Simulation summary

Crystal  Space group  Method  Result
wurtzite CdO  -  r²SCAN+D4  conventional cell volume 64.16 Å³; number of formula units Z 2
Al2GaN3  I4/mmm  DFT-LDA  conventional cell volume 101.9 Å³; number of atoms in the cell 12
CuBiTe3  Cmc21  DFT-LDA  conventional cell volume (20 atoms) 620.8 Å³
Pd3Bi2Se2  C2/m  GGA-PBEsol  conventional cell volume 597.5 Å³; number of formula units Z 4
Mn2CoPd6  Fmmm  GGA-PBEsol  conventional cell volume 499.7 Å³; number of formula units Z 4; volume per atom 13.88 Å³
Nb3VMo2Si4  Amm2  GGA-PBEsol  conventional cell volume 293.4 Å³; number of formula units Z 2
C7H7Cl2CuN7  P-1  rVV10  conventional cell volume (Z = 2) 567.0 Å³; volume per atom 11.81 Å³
RbReF6  Fm-3m  r²SCAN  conventional cell volume 822.4 Å³; number of formula units Z 4; volume per atom 25.70 Å³